Simulation summary

Within DFT-PBEsol, trigonal As1 Ga4 P2 Sb1 (space group P3m1) (ε_biax = +3% in the (0001) plane) is found to have a V/N of 23.8 A^3/atom.

Within DFT-PBEsol, ZrSn5O3 (space group P31m) is found to have a V/N of 22.4 A^3/atom.

Within DFT-r2SCAN, monoclinic Al2 As3 Ga3 Sb2 (space group Cm) is found to have a V/N of 25.1 A^3/atom.

Within r2SCANh, PtGe15Te8Se8 (space group P1) is found to have a V/N of 25.8 A^3/atom.